Calculated properties

We ran r2SCAN on Cd₅MgSe₆ in No. 156 (remark: without LO-TO splitting) and found that its highest-frequency Γ mode without LO–TO splitting is 298 1/cm.
We ran r2SCAN on Nb₂Sr₃O₇ in No. 139 and found that its pressure coefficient of the highest-frequency mode is 9.2 cm-1/GPa, its γ_i of the highest-frequency mode is 2.34, its lowest mode gamma of vibrations at 50 cm-1 or higher is 0.33 and its B_0 is 157 GPa.
We ran PBEsol on the (001) surface of NiCuCa₂N₂ in No. 136 and found that its γ_surf is 1.37 J/m^2.
We ran PBEsol+DMFT on CoTaP in No. 62 and found that its highest long-lived on-site d-electron moment in the paramagnetic (PM) phase is 0.145 Bohr magnetons, its largest instantaneous d-shell moment m_inst is 1.365 Bohr magnetons and its quasiparticle mass renormalization is 1.204.
We ran r2SCAN with HSE06 band edges on N substituting for Si in Ca₃SiO in No. 74 (in the growth that favours it most) and found that its energy of formation for net charge +1 with the electron chemical potential at the VBM is 2.09 eV, its energy of formation for net charge 0 with the electron chemical potential at the VBM is 2.55 eV and its energy of formation for net charge -1 with the electron chemical potential at the VBM is 3.48 eV.
When Al₂Th₃C₂ in No. 139 is calculated with r2SCAN, the DOS at E_F with SOC is 0.34 per eV per atom.
When Ru₂HfTe₆ in No. 7 is calculated with r2SCAN+rVV10, the net magnetic moment μ is 0.00 μB per atom.
We ran r2SCAN on L12 AlCu₃ and found that its Cu 3d PDOS at E_F (states/eV/Cu atom) is 0.093 and its Al 3p PDOS at E_F (states/eV/Al atom) is 0.49.
We ran r2SCAN on K₂RuO₅H₂ in No. 19 and found that its mean atoms-in-molecules (AIM) charge on K is 0.88 e, its mean atoms-in-molecules (AIM) charge on Ru is 2.17 e, its mean atoms-in-molecules (AIM) charge on O is -1.02 e and its mean atoms-in-molecules (AIM) charge on H is 0.59 e.
When Li2UPd5 in I4/mmm is calculated with r2SCAN, the net magnetic moment μ is 0.00 μB per atom.
When V₂TaS₆ in No. 2 is calculated with r2SCAN+rVV10, the net μ_spin (SOC) is 2.86 μB per formula unit.
When Cu₃K₄Br₁₀ in No. 139 is calculated with r2SCAN+rVV10, the volume is 27.3 Å3/atom.